DFT results

double perovskite IrYBa$_{2}$O$_{6}$; r²SCAN; calculated energy gap E$_{g}$ in the insulating spin channel 3.49 eV
manganese tantalum selenide (Mn$_{3}$Ta$_{2}$Se$_{8}$) (space group Pbam); r²SCAN; calculated energy gap E$_{g}$ in the insulating spin channel 0.73 eV
potassium sodium manganese bromide (K$_{4}$NaMn$_{3}$Br$_{12}$) (space group Im-3m); r2SCAN+U+rVV10; calculated energy gap E$_{g}$ in the insulating spin channel 3.82 eV
rubidium cerium chloride (Rb$_{5}$Ce$_{2}$Cl$_{12}$) (space group C2/m); r2SCAN+U; calculated energy gap E$_{g}$ in the insulating spin channel 2.44 eV